Computed values

HSE06 gives carbon incorporated on the oxygen site in amorphous SrTiO3 (remark: this method failed its lab check; a learned potential made the glass) a CTL standard deviation across sites, (+2/+1), relative to E_VBM of 0.23 eV, a CTL standard deviation across sites, (+1/0), relative to E_VBM of 0.16 eV, a CTL standard deviation across sites, (0/-1), relative to E_VBM of 0.34 eV, a CTL standard deviation across sites, (-1/-2), relative to E_VBM of 0.17 eV, a CTL standard deviation across sites, (+1/-1), relative to E_VBM of 0.15 eV and a CTL standard deviation across sites, (0/-2), relative to E_VBM of 0.20 eV. HSE06 predicts that strontium incorporated on the lanthanum site in amorphous La2Si2O7 (remark: this method failed its lab check; a learned potential made the glass) has a CTL standard deviation across sites, (0/-1), relative to E_VBM of 0.17 eV. HSE06 gives nitrogen incorporated on the oxygen site in amorphous Ta2O5 (remark: this method failed its lab check; a learned potential made the glass) a CTL standard deviation across sites, (+1/0), relative to E_VBM of 0.29 eV, a CTL standard deviation across sites, (0/-1), relative to E_VBM of 0.23 eV and a CTL standard deviation across sites, (+1/-1), relative to E_VBM of 0.18 eV. HSE06 predicts that sodium incorporated on the zirconium site in amorphous ZrO2 (remark: this method failed its lab check; a learned potential made the glass) has a CTL standard deviation across sites, (-1/-2), relative to E_VBM of 0.19 eV, a CTL standard deviation across sites, (-2/-3), relative to E_VBM of 0.13 eV and a CTL standard deviation across sites, (-1/-3), relative to E_VBM of 0.12 eV. HSE06 predicts that Nb on Hf's site in amorphous La2Hf2O7 (remark: this method failed its lab check; a learned potential made the glass) has a CTL standard deviation across sites, (+1/0), relative to E_VBM of 0.11 eV and a CTL standard deviation across sites, (0/-1), relative to E_VBM of 0.27 eV. HSE06 predicts that tantalum incorporated on the silicon site in amorphous Si4N2O5 (remark: this method failed its lab check in oxides; a learned potential made the glass; HSE06 spreads holes too much in silica) has a CTL standard deviation across sites, (+1/0), relative to E_VBM of 0.29 eV and a CTL standard deviation across sites, (0/-1), relative to E_VBM of 0.66 eV. HSE06 predicts that Ce on Si's site in amorphous SiO2 (remark: this method failed its lab check; a learned potential made the glass; HSE06 spreads holes too much in silica) has a CTL standard deviation across sites, (+1/0), relative to E_VBM of 0.44 eV and a CTL standard deviation across sites, (0/-1), relative to E_VBM of 0.17 eV. HSE06 predicts that copper incorporated on the tin site in amorphous SnO2 (remark: this method failed its lab check; a learned potential made the glass; only 3 of 6 sites gave a value; often metastable) has a CTL standard deviation across sites, (-2/-3), relative to E_VBM of 0.16 eV. HSE06 gives lanthanum incorporated on the indium site in amorphous InGaZnO4 (remark: this method failed its lab check; a learned potential made the glass; the carrier often lies away from the defect) a CTL standard deviation across sites, (+1/0), relative to E_VBM of 0.18 eV. HSE06 gives germanium incorporated on the silicon site in amorphous Hf2Si2N2O5 (remark: this method failed its lab check in oxides; a learned potential made the glass; the carrier often lies away from the defect) a CTL standard deviation across sites, (+1/0), relative to E_VBM of 0.21 eV. HSE06 predicts that selenium incorporated on the aluminum site in amorphous Al2O3 (remark: this method failed its lab check; a learned potential made the glass) has a CTL standard deviation across sites, (+3/+2), relative to E_VBM of 0.62 eV, a CTL standard deviation across sites, (+2/+1), relative to E_VBM of 0.21 eV, a CTL standard deviation across sites, (+1/0), relative to E_VBM of 0.59 eV and a CTL standard deviation across sites, (+3/+1), relative to E_VBM of 0.38 eV.